Simulation summary

We ran DFT-r2SCAN on In8AgLa2 in #123 and found that its width of the hyperbolic frequency range is 0.00 eV and its average interband contribution to Im(ε) in the 800–2500 nm range is 49.